Q: What does r²SCAN give for HfZrSi₃ (#9)?
A: The unit cell volume (Z = 4) is 324.6 Å³.

Q: What does GGA-PBEsol give for L21 TiCu₂Al?
A: The conventional cell volume is 211.4 Å³ and the number of atoms in the cell is 16.

Task: estimate the GGA-PBEsol result for NiRu₂ (#71).
Answer: cell volume V (6 atoms) 74.46 Å³

Q: What does r²SCAN give for NbP (#194)?
A: The unit cell volume (4 atoms) is 63.88 Å³.